Compound; Symmetry; Case; Functional; Result; expt.
cubic RbNiF3; -; element: Ni; harmonic phonons (r2SCAN+U, with PBE+U's Born charges); "E_ZPE (r²SCAN+U) 42.4 meV/atom; vibrational entropy at 298 K (r2SCAN+U) 134.5 J/(mol K); phonon heat capacity at 298 K in the harmonic approximation (r2SCAN+U) 111.0 J/(mol K); Ni-projected mean phonon frequency from r2SCAN+U 225 cm^-1; RMS displacement of Ni along one axis at 298 K (r2SCAN+U) 0.07 Å"; -
rutile TiO2; -; -; r2SCAN+U, harmonic; "E_ZPE (r²SCAN+U) 70.9 meV/atom; vibrational entropy at 298 K (r2SCAN+U) 51.3 J/(mol K)"; standard entropy 50.29 J/(mol K) (rutile, 298 K)
ordered Cs0.5Rb0.5NiF3; Fm-3m, #225; element: Ni; harmonic phonons (r2SCAN+U, with PBE+U's Born charges); "E_ZPE (r²SCAN+U) 40.7 meV/atom; vibrational entropy at 298 K (r2SCAN+U) 138.0 J/(mol K); phonon heat capacity at 298 K in the harmonic approximation (r2SCAN+U) 112.5 J/(mol K); Ni-projected mean phonon frequency from r2SCAN+U 209 cm^-1; RMS displacement of Ni along one axis at 298 K (r2SCAN+U) 0.074 Å"; -